First-principles data

## magnesite (magnesium carbonate)
MACE-MPA-0+D3(BJ) (machine-learned potential) results
unit cell volume (hexagonal axes): 283.4 Å³
number of formula units Z: 6

## MgZn3S3Se (space group R3m)
DFT (PBE) results
unit cell volume (hexagonal axes): 521.7 Å³
number of formula units Z: 3